According to r2SCAN+rVV10, melt-quenched amorphous 65SiO2–35ZnO (mol%) (remark: a learned potential made the glass) has a vibrational entropy (300 K) of 2.06 k_B per atom and an E_ZPE of 92.1 meV per atom.

According to r2SCAN+rVV10, melt-quenched amorphous P5Te52Se43 (remark: a learned potential made the glass) has a vibrational entropy (300 K) of 5.75 k_B per atom and an E_ZPE of 21.0 meV per atom.